Calculated properties

| formula | symmetry | method | result |
|---|---|---|---|
| C₃H₉ClSn | No. 11 | rVV10 | cell volume (Z = 2) 319.6 Å³; volume per atom 11.41 Å³ |
| PbBiO2Cl | Cmcm | PET-MAD-S 1.6 (machine-learned potential) | cell volume 395.8 Å³; number of formula units Z 4 |
| Hg₂PdBr₈ | No. 12 | r2SCAN+rVV10 | cell volume (22 atoms) 660.4 Å³; volume per atom 30.02 Å³ |
| MnCoNi₂ | No. 47 | MEAM (force field) | cell volume 45.27 Å³; number of atoms in the cell 4; volume per atom 11.32 Å³ |
| zincblende CdSe | - | PBEsol | cell volume (Z = 4) 225.0 Å³; volume per atom 28.12 Å³ |
| LaPd2Sn | R-3m | SCAN+rVV10 | cell volume (hexagonal axes) 264.8 Å³; number of formula units Z 3; volume per atom 22.07 Å³ |
| enargite-type Cu₃PS₄ | - | r2SCAN+rVV10 | cell volume (Z = 2) 270.9 Å³; volume per atom 16.93 Å³ |
| Au₂PdInSn₄ | No. 10 | PBEsol | cell volume (8 atoms) 185.6 Å³; volume per atom 23.20 Å³ |
| Nb₂Co₃Ag₂ | No. 160 | MACE-MPA-0 (machine-learned potential) | cell volume (hexagonal axes, 21 atoms) 320.8 Å³; volume per atom 15.28 Å³ |
| Cr₂CoIr | No. 123 | r2SCAN | cell volume 50.80 Å³; number of formula units Z 1 |
| Cs2Rb4Fe2O5 | C2/m | PBE+U | cell volume (Z = 2) 635.2 Å³ |
| hcp Re | - | PBEsol | cell volume 29.11 Å³; number of atoms in the cell 2 |
| HgZnSe2 | R3m | PET-OMAD-S (machine-learned potential) | cell volume (hexagonal axes) 305.3 Å³; number of formula units Z 3; volume per atom 25.44 Å³ |
| BiCuNiO₄ | No. 74 | r2SCAN+U | cell volume 344.1 Å³; number of atoms in the cell 28; volume per atom 12.29 Å³ |
| NaLi₂NbSe₄ | No. 5 | r2SCAN+rVV10 | cell volume 694.4 Å³; number of formula units Z 4 |
| LiCr₄N₅ | No. 12 | r2SCAN | cell volume (Z = 2) 172.2 Å³ |
| Cu₂InGaO₄ | No. 164 | PBE+U | cell volume 103.0 Å³; number of formula units Z 1; volume per atom 12.88 Å³ |
| B2 NiAl | - | PET-OMat-S (machine-learned potential) | cell volume (Z = 1) 24.03 Å³ |
| Sr₄ZnIn | No. 123 | AM05 | cell volume (6 atoms) 219.4 Å³; volume per atom 36.56 Å³ |
| NiPd₂Zn | No. 123 | r2SCAN | cell volume 53.60 Å³; number of atoms in the cell 4 |
| SrMg₂Al₂ | No. 139 | r2SCAN | cell volume (10 atoms) 254.3 Å³; volume per atom 25.43 Å³ |
| Zr₂W₃B₃ | No. 10 | r2SCAN | cell volume 1062 Å³; number of atoms in the cell 80; volume per atom 13.27 Å³ |
| AlAu₃ | No. 221 | r2SCAN | cell volume 67.25 Å³; number of atoms in the cell 4; volume per atom 16.81 Å³ |
| BaAu2As2 | P21/m | r2SCAN | cell volume 231.8 Å³; number of formula units Z 2 |
| V₃MoN₂ | No. 156 | MS1 | cell volume (Z = 1) 65.64 Å³ |
| ordered InSn₀.₅Ge₀.₅P₂ | No. 42 | r2SCAN | cell volume (32 atoms) 771.2 Å³ |
| Li2YRh3O8 | R-3m | r2SCAN | cell volume (hexagonal axes, Z = 3) 498.1 Å³ |
| TiTaAl₆ | No. 65 | PET-MAD-S 1.6 (machine-learned potential) | cell volume 249.5 Å³; number of formula units Z 2 |
| LaZn₂Al₂ | No. 139 | PBEsol | cell volume 192.8 Å³; number of atoms in the cell 10 |
| Ca₂BeSi₂O₇ | No. 113 | r2SCAN+rVV10 | cell volume 271.2 Å³; number of formula units Z 2; volume per atom 11.30 Å³ |
| Co₄SnGe | No. 187 | MACE-MPA-0 (machine-learned potential) | cell volume 76.25 Å³; number of formula units Z 1 |
| RbNdO₂ | No. 166 | r2SCAN | cell volume (hexagonal axes, Z = 3) 226.6 Å³ |